Simulation summary

According to MN15-L, 2H-BaNiO3 (#194) has a m$_{e}$* of 1.39 m0.
At the r²SCAN+rVV10 level, the TbMg(100) [Pm-3m]/WC(10-10) [P-6m2] interface shows a W$_{sep}$ of 3.67 J/m², a shortest nearest-neighbor distance across the interface of 2.25 Å and a junction contact potential of -2.57 eV.
At the HSE06 level, a F atom occupying a N site in Si$_{36.36}$N$_{18.18}$O$_{45.45}$ glass (at.%) (site-averaged) (remark: this method missed its lab check in oxides; a learned potential made the glass; HSE06 spreads holes too much in silica; only 3 of 6 sites gave a value) shows a vertical charge transition level above the VBM, charge -1 to 0 of 2.46 eV and a vertical defect level below E$_{c}$, charge state -1 to 0 of 3.09 eV.
At the r2SCAN level, orthorhombic Ca$_{2}$YZn$_{4}$Ge$_{4}$ (Immm) shows an ε$_{2}$ at 3 eV excluding the intraband (Drude) term of 20 and an ε$_{2}$ at 5 eV excluding the intraband (Drude) term of 8.4.
At the r²SCAN with HSE06 band edges level, interstitial O in kyawthuite (BiSbO$_{4}$) shows a ZPL (h⁺ capture at q = -2) of 2.34 eV, an E$_{rel}$ (h⁺ capture at q = -2) of 1.19 eV, an average phonon energy ⟨ħω⟩ for hole trapping at a defect of charge -2 of 30 meV, a lower bound on the HR factor for hole capture at charge -2 of 39.3, a classical barrier for nonradiative hole capture in charge state -2 of 0.28 eV and a peak photon energy emitted if hole capture by the -2 charge state is radiative of 1.16 eV.
At the r2SCAN level, tetragonal Ti$_{3}$Ta$_{2}$Fe$_{10}$Sn$_{5}$ (I4/mmm) shows a density of 9.48 g/cm^3, an energy relative to competing phases of 57 meV atom⁻¹, a cohesive energy of 4.73 eV per atom and a total density of states (TDOS) at E$_{F}$ of 0.49 per eV per atom.
At the r2SCAN level, rhombohedral Be$_{3}$B$_{14}$ (02-21) (R3m) shows a surface energy σ of 1.7 J/m².
According to r²SCAN+U, quadruple perovskite BiMn$_{7}$O$_{12}$ (C2/m) has an electric field gradient (EFG) V$_{zz}$ at bismuth nuclei of 3.80 ×10²¹ V/m², an asymmetry parameter of the electric field gradient at Bi of 0.78, a Bi quadrupolar coupling constant C$_{Q}$ (absolute value) of 38.8 MHz and a highest-frequency Bi NQR line of 6.14 MHz.
At the r²SCAN+rVV10 with HSE06 band edges level, Pm-3m NdHg(100) on P4/nmm SnO(001) (remark: this method failed a lab check: a barrier's change between two metals on one substrate; 4f levels left out) shows an n-type SBH of -0.20 eV and a p-type SBH of 0.44 eV.
According to HSE06, CuCl(110) [F-43m] with a CuInS$_{2}$(110) [I-42d] overlayer (remark: this method missed its lab check) has a valence band offset ΔE$_{v}$ (positive if lower in CuCl) of -0.16 eV and a conduction band offset ΔE$_{c}$ (positive if lower in CuCl) of -1.32 eV.
At the HSE06 level, a S-site vacancy in cubic MgZn$_{3}$S$_{4}$ (P-43m) shows a transition level ε(2+/0) measured from the VBM of 1.89 eV, a transition level ε(2+/0) measured down from the CBM of 1.68 eV, a transition level ε(0/-) measured from the VBM of 3.24 eV, a transition level ε(0/-) measured down from the CBM of 0.33 eV, a transition level ε(-/2-) measured from the VBM of 3.54 eV and a transition level ε(-/2-) measured down from the CBM of 0.03 eV.
At the r²SCAN+SOC level, NbCrP (Pnma) shows a μ$_{orb}$ of Nb (spins ∥ b) of -0.005 μB and a Nb orbital magnetic moment (spin quantization axis along a) of -0.004 μB.